Calculated properties

Compound & Symmetry & Theory & Result & lab value \\
\hline
potassium uranium titanium oxide (K2UTiO6) & Fm-3m & r2SCAN meta-GGA & ρ 5.69 g cm⁻³; energy above the lowest-energy combination of other phases 20 meV atom⁻¹; cohesion energy 5.88 eV per atom & - \\
Li-Nd-Bi compound Li3NdBi2 & P-3m1 & r2SCAN meta-GGA & ρ 6.80 g cm⁻³; energy above the lowest-energy combination of other phases -24 meV atom⁻¹; D(EF) 0.02 per eV per atom & - \\
Sc2CCl2 & R-3m & r²SCAN+rVV10 & ρ 3.19 g cm⁻³; cohesion energy 5.63 eV per atom & - \\
Cl9H3Sb4 & Pm & r²SCAN+D4 & ρ 3.20 g cm⁻³; energy above the lowest-energy combination of other phases 76 meV atom⁻¹ & - \\
AlCuP4Si2 & I-4 & r²SCAN+rVV10 & ρ 3.06 g cm⁻³; cohesion energy 4.36 eV per atom & - \\
Mg3In & I4/mmm & r2SCAN meta-GGA & ρ 3.48 g cm⁻³; energy above the lowest-energy combination of other phases 15 meV atom⁻¹; cohesion energy 1.98 eV per atom; D(EF) 0.37 per eV per atom & - \\
Li4SiO4 & Cmcm & DFT (PBE) & ρ 2.40 g cm⁻³; energy above the lowest-energy combination of other phases -29 meV atom⁻¹; cohesion energy 4.97 eV per atom & Li4SiO4 (orthorhombic): density 2.39 g/cm³ (299 K) \\
rubidium tungsten chloride (Rb2WCl6) & I4/mmm & r²SCAN+U+rVV10 & ρ 3.85 g cm⁻³; energy above the lowest-energy combination of other phases -108 meV atom⁻¹ & - \\